DFT results

compound, functional, remark, result
TaN(100) (Fm-3m) on CuAlSe2(110) (I-42d), r2SCAN+rVV10, this method failed a lab check: work of separation, work per unit area to separate the interface into two free surfaces 1.15 J/m²
Fm-3m SnTe(110) on F-43m AlAs(110), r2SCAN+rVV10, -, work per unit area to separate the interface into two free surfaces 0.46 J/m²; shortest film–substrate distance 2.64 Å; interface dipole potential step ΔV -0.45 eV
Bi(0001) (R-3m) on HfSe2(0001) (P-3m1), r2SCAN+rVV10, this method failed a lab check: work of separation, work per unit area to separate the interface into two free surfaces 0.33 J/m²
SrO(100) (Fm-3m) on ZrO2(001) (P42/nmc), r2SCAN+rVV10, -, work per unit area to separate the interface into two free surfaces 0.973 J/m²; shortest film–substrate distance 2.55 Å; interface dipole potential step ΔV -2.11 eV
Cu(100) (Fm-3m) on AlInP2(001) (P-4m2) [zincblende (100)], r2SCAN+rVV10, this method failed a lab check: work of separation, work per unit area to separate the interface into two free surfaces 1.63 J/m²
GeO2(110) (P42/mnm) on RbLaO2(0001) (R-3m), r2SCAN+rVV10, -, work per unit area to separate the interface into two free surfaces 0.50 J/m²; shortest film–substrate distance 2.78 Å; interface dipole potential step ΔV 3.64 eV
InSb(110) (F-43m) on LaCuOS(102) (P4/nmm), r2SCAN+rVV10, -, work per unit area to separate the interface into two free surfaces 0.398 J/m²; shortest film–substrate distance 2.62 Å; interface dipole potential step ΔV 0.207 eV
"GaAs(110) (F-43m) on BaTiO3(100) (P4mm), fit 4", r2SCAN+rVV10, -, work per unit area to separate the interface into two free surfaces 0.613 J/m²; shortest film–substrate distance 1.97 Å; interface dipole potential step ΔV 0.0525 eV
F-43m SiC(110) on I4/m Ga2Te5(100), r2SCAN+rVV10, -, work per unit area to separate the interface into two free surfaces 1.03 J/m²; shortest film–substrate distance 2.04 Å; interface dipole potential step ΔV 0.03 eV
Al(110) (Fm-3m) on CaGa2As2(11-20) (R-3m), r2SCAN+rVV10, this method failed a lab check: work of separation, work per unit area to separate the interface into two free surfaces 1.25 J/m²
MgPSe3(0001) (R-3) on GeO2(110) (P42/mnm), r2SCAN+rVV10, -, work per unit area to separate the interface into two free surfaces 0.29 J/m²; shortest film–substrate distance 3.06 Å; interface dipole potential step ΔV -0.05 eV
P4/nmm SrHCl(001) on P63/mmc MgMoN2(10-12), r2SCAN+rVV10, -, work per unit area to separate the interface into two free surfaces 0.65 J/m²; shortest film–substrate distance 2.44 Å; interface dipole potential step ΔV -0.87 eV